DFT results

* F6HfHg in R-3: DFT-r2SCAN D_calc 6.30 g/cm3, energy above the lowest-energy combination of other phases 44 meV/atom, E_coh 4.62 eV/atom
* Ca3Ge3La2 in Cmcm: DFT-r2SCAN D_calc 4.39 g/cm3, energy above the lowest-energy combination of other phases 28 meV/atom, E_coh 4.02 eV/atom, DOS at EF 0.08 per eV per atom
* PdSrZn in Pnma: DFT-r2SCAN D_calc 6.46 g/cm3, E_coh 3.02 eV/atom, DOS at EF 0.37 per eV per atom
* LiDyS2 in R-3m: DFT-r2SCAN D_calc 4.73 g/cm3, energy above the lowest-energy combination of other phases 29 meV/atom
* Lu2Te3 in R-3m: r2SCAN+rVV10 D_calc 7.43 g/cm3, energy above the lowest-energy combination of other phases 72 meV/atom, E_coh 4.82 eV/atom; vs lab value: Lu2Te3 (orthorhombic, Fddd): density 7.8 g/cm³ (298 K)
* GeOs2S2Sn in Pm: DFT-r2SCAN D_calc 10.21 g/cm3, E_coh 5.12 eV/atom
* BaMn2O4 in Ama2: r2SCAN+U+rVV10 D_calc 5.70 g/cm3, energy above the lowest-energy combination of other phases 85 meV/atom
* beryllium dihydroxide in C2: r2SCAN+rVV10 D_calc 2.08 g/cm3, energy above the lowest-energy combination of other phases 45 meV/atom, E_coh 4.66 eV/atom; vs lab value: Be(OH)2 (P212121): cohesive energy 517.98 kcal/mol (single crystal, atomization enthalpy at 298.15 K); Be(OH)2 (α): density 1.92 g/cm³
* Ba2MoO4 in I4/mmm: r2SCAN+U D_calc 6.43 g/cm3, energy above the lowest-energy combination of other phases -17 meV/atom
* Cs2S3Ti in Cmcm: r2SCAN+rVV10 D_calc 3.70 g/cm3, energy above the lowest-energy combination of other phases -78 meV/atom, E_coh 4.28 eV/atom
* Fe2IrO6 in P4_2/mnm: r2SCAN+U D_calc 7.06 g/cm3, DOS at EF 0.39 per eV per atom
* CaCs2ISb in P4/nmm: optB86b-vdW D_calc 3.85 g/cm3, energy above the lowest-energy combination of other phases 43 meV/atom
* BaCs2EuI6 in P31c: DFT-PBE D_calc 3.71 g/cm3, energy above the lowest-energy combination of other phases 9 meV/atom, E_coh 2.98 eV/atom
* silyl chloride in Cmc2_1: r2SCAN+D4 D_calc 1.38 g/cm3, energy above the lowest-energy combination of other phases -7 meV/atom
* LaRh in P63/mmc: DFT-PBE D_calc 7.99 g/cm3, energy above the lowest-energy combination of other phases -66 meV/atom, E_coh 5.72 eV/atom, DOS at EF 0.34 per eV per atom
* Mn2O6Te in P-31c: DFT-PBE D_calc 5.42 g/cm3, energy above the lowest-energy combination of other phases 129 meV/atom, E_coh 4.54 eV/atom; vs lab value: Mn2O6Te (trirutile, P42/mnm): density 5.72 g/cm³ (powder, X-ray density)
* AcNaO6Re2 in Pmma: DFT-r2SCAN D_calc 9.51 g/cm3, energy above the lowest-energy combination of other phases 121 meV/atom, E_coh 5.85 eV/atom
* Cs2TiW3O12 in R-3m: DFT-r2SCAN D_calc 6.48 g/cm3, E_coh 6.12 eV/atom
* O6Pb3W in P2_1/c: DFT-r2SCAN D_calc 9.75 g/cm3, energy above the lowest-energy combination of other phases 66 meV/atom, E_coh 5.03 eV/atom
* RbS2Sc in R-3m: r2SCAN+rVV10 D_calc 3.37 g/cm3, energy above the lowest-energy combination of other phases -60 meV/atom, E_coh 4.82 eV/atom
* Cs2IO6Sc in Fm-3m: r2SCAN+rVV10 D_calc 6.21 g/cm3, E_coh 4.09 eV/atom
* Al4Ni3Os in Im-3m: DFT-PBEsol D_calc 8.029 g/cm3, average nearest-neighbor distance 2.516 Å, a-axis length 5.810 Å, average nearest-neighbor distance around Os (CN = 8) 2.516 Å, average nearest-neighbor distance around Ni (CN = 8) 2.516 Å
* C14 Be2V: DFT-r2SCAN D_calc 3.94 g/cm3, energy above the lowest-energy combination of other phases -49 meV/atom, E_coh 4.34 eV/atom, DOS at EF 0.53 per eV per atom; vs lab value: density 3.8 g/cm³
* Nb2O5 in P21, no spin: DFT-r2SCAN D_calc 4.28 g/cm3, E_coh 6.72 eV/atom; vs lab value: Nb2O5 (phase not stated): density 4.55 g/cm³, cohesive energy 6.79 eV per atom
* NbOF3 in C2: r2SCAN+rVV10 D_calc 4.14 g/cm3, energy above the lowest-energy combination of other phases 56 meV/atom, E_coh 5.69 eV/atom
* double perovskite La2LiO6Ta: DFT-PBE D_calc 7.03 g/cm3, energy above the lowest-energy combination of other phases 13 meV/atom, E_coh 6.81 eV/atom
* As3Cd2I in C2/c: r2SCAN+rVV10 D_calc 6.00 g/cm3, energy above the lowest-energy combination of other phases -17 meV/atom, E_coh 2.51 eV/atom
* UTc2B6 in R-3m: DFT-r2SCAN D_calc 9.69 g/cm3, energy above the lowest-energy combination of other phases 142 meV/atom, E_coh 6.55 eV/atom, DOS at EF 0.43 per eV per atom
* aluminum orthoarsenate in I-4: DFT-r2SCAN D_calc 2.82 g/cm3, energy above the lowest-energy combination of other phases 13 meV/atom, E_coh 5.13 eV/atom; vs lab value: AlAsO4 (alarsite, P3121): density 3.32 g/cm³
* cubic Laves phase Al2La in Fd-3m: DFT-PBEsol D_calc 4.893 g/cm3, average nearest-neighbor distance 3.014 Å, a-axis length 8.060 Å, mean distance between the aluminum site and the 6 closest atoms 2.850 Å; vs lab value: density 4.74 g/cm³ (X-ray density), a = 8.18 Å (C15 (Cu2Mg type), diffraction)
* As2LiMg2Na in P-4m2: r2SCAN+rVV10 D_calc 3.01 g/cm3, energy above the lowest-energy combination of other phases 54 meV/atom, E_coh 2.86 eV/atom
* BiLuMoO6 in Pca2_1: DFT-r2SCAN D_calc 7.95 g/cm3, energy above the lowest-energy combination of other phases 19 meV/atom, E_coh 5.69 eV/atom